With DFT-r2SCAN, we obtain for Na4ReO4N [#79] a formation energy of -1.64 eV/atom.
Calculations on ZrCuAgZn [#216] with DFT-r2SCAN yield a formation energy of -0.12 eV/atom.
With r²SCAN+rVV10, we obtain for SnTe5 [#10] a formation energy of -0.06 eV/atom.
With r²SCAN+rVV10, we obtain for Lu3As2Se [#139] a formation energy of -1.81 eV/atom.
Calculations on Ti2Co2Cu2PbAl [#115] with DFT-r2SCAN yield a formation energy of -0.16 eV/atom.
Calculations on Li3FeO4 [#13] with r²SCAN+U yield a formation energy of -1.81 eV/atom.
Calculations on Ca2La [#8] with DFT-r2SCAN yield a formation energy of 0.03 eV/atom.
Calculations on CsCl-type CsI [Pm-3m] with BEEF-vdW, with its ensemble's spread yield a formation energy of -1.61 eV/atom. Experimentally, CsI (Pm-3m) has a formation enthalpy of -337 kJ/mol (298 K).
Calculations on SrNi2Al9 [P6/mmm] with DFT-r2SCAN yield a formation energy of -0.39 eV/atom.
With r²SCAN+rVV10, we obtain for KTl2Cu2Br7 [#139] a formation energy of -0.84 eV/atom.
With DFT-r2SCAN, we obtain for LaAm4N5 [#87] a formation energy of -1.32 eV/atom.
With DFT-r2SCAN, we obtain for Sc4Zr [#87] a formation energy of 0.04 eV/atom.
With mBEEF, we obtain for NdZnIn3 [I4mm] (remark: doubtful: it includes the strain energy of another functional's geometry) a formation energy of -0.41 eV/atom.
Calculations on Cd3Nb2O8 [C2/m] with r²SCAN+D3(BJ)-ATM (remark: doubtful: it includes the strain energy of another functional's geometry) yield a formation energy of -2.15 eV/atom.
With DFT-r2SCAN, we obtain for TlAgMg2F6 [#225] a formation energy of -2.91 eV/atom.
Calculations on Y2Mn2C3 [#12] with DFT-r2SCAN yield a formation energy of -0.32 eV/atom.
Calculations on RbVCl6 [#216] with DFT-HSE06 yield a formation energy of -1.31 eV/atom.
Calculations on PdIn6Ga2O8 [Fm-3m] with DFT-r2SCAN yield a formation energy of -1.63 eV/atom.
Calculations on Ca2In2S5 [#164] with r²SCAN+rVV10 yield a formation energy of -1.49 eV/atom.
With DFT-PBEsol, we obtain for LaNi4Al2 [#139] a formation energy of -0.48 eV/atom.
Calculations on filled skutterudite PrFe4P12 with PBE0 yield a formation energy of -0.43 eV/atom.
Calculations on RbTb2Ag3Te5 [#63] with r²SCAN+rVV10 yield a formation energy of -1.04 eV/atom.
With DFT-r2SCAN, we obtain for Ta2Mo3 [#139] a formation energy of -0.20 eV/atom.
With DFT-r2SCAN, we obtain for La2Ni4AsP3 [P-4m2] a formation energy of -1.01 eV/atom.
With AM05, we obtain for BaMgGa3 [I-4m2] a formation energy of -0.40 eV/atom.
Calculations on Fe3Ni2Pd2 [#65] with DFT-r2SCAN yield a formation energy of -0.03 eV/atom.
With rev-vdW-DF2, we obtain for In2SbAlAs4 [#160] (remark: doubtful: it includes the strain energy of another functional's geometry) a formation energy of -0.04 eV/atom.
With DFT-r2SCAN, we obtain for SrPbU2O8 [#166] a formation energy of -3.05 eV/atom.
Calculations on Zr8FeRh3 [#21] with DFT-r2SCAN yield a formation energy of -0.43 eV/atom.
With r²SCAN+rVV10, we obtain for CsAg3VS4 [P-43m] a formation energy of -0.63 eV/atom.
Calculations on PbZr2O2 [#139] with DFT-r2SCAN yield a formation energy of -2.28 eV/atom.
With DFT-r2SCAN, we obtain for W2MnCoB2 [#31] a formation energy of -0.34 eV/atom.